Computed values

According to GGA-PBEsol, tetragonal Sc₃Ni₂Ga (P4/mmm) has a minimum optical phonon frequency ω_min at the Γ point (imaginary modes negative) of 98.80 cm⁻¹, a basal-plane resistivity due to electron-phonon scattering at 300 K of 19.56 μΩ cm, a phonon resistivity ρph parallel to c at T = 300 K of 36.99 μΩ cm, a λ of 0.414 and an average distance an electron travels between collisions at 300 K of 4.631 nm.
At the HSE level, monoclinic PrGdCl₃ (C2/m) (remark: 4f levels left out) shows a theoretical smallest direct gap of 1.26 eV.
According to r²SCAN+rVV10, triclinic C₁₇H₁₃N₃O₆ (P-1) has an electron occupation of the 2p subshell per carbon atom of 2.8, a C 2p-band center vs. VBM (occupied states) of -4.80 eV, an electron occupation of the 1s subshell per hydrogen atom of 0.7, a H 1s-band center vs. VBM (occupied states) of -5.62 eV, an electron occupation of the 2p subshell per oxygen atom of 4.3 and an O 2p-band center vs. VBM (occupied states) of -4.05 eV.
At the r²SCAN+rVV10 level, amorphous Ge₂₆Te₃₄Se₄₀ (at.%) (remark: a learned potential made the glass) shows a ⟨Z*⟩ of Ge of 2.39 e, a ⟨Z*⟩ of Se of -1.50 e and a ⟨Z*⟩ of Te of -0.06 e.
According to r²SCAN+rVV10, the CdZnTe₂(100) (P-4m2) [zincblende (110)]/CdSe(110) (F-43m) interface has a work of separation (WoS) of 0.896 J/m², a shortest nearest-neighbor distance across the interface of 2.62 Å and an interface dipole barrier of -0.156 eV.
At the r²SCAN+SOC level, TiSn7O16 (Immm) shows a valence-band spin splitting of 0.00 meV, a linear-in-k valence-band spin-splitting parameter of 0.00 eV Å, an energy separation of the spin-split conduction bands of 0.00 meV and a spin-splitting strength α in the conduction band of 0.00 eV Å.
At the HSE level, tetragonal Ni₅S₄ (I-42m) shows a theoretical Eg of 0.00 eV.
At the r²SCAN+rVV10 level, tetragonal ZnBr₂ (I4₁/acd) shows a first-order pressure coefficient of the electronic gap of -103 meV/GPa, a theoretical ∂Eg/∂(ln V) of 1.37 eV, a theoretical V(∂Eg^dir/∂V) of 1.37 eV and an inverse volume compressibility of 13.3 GPa.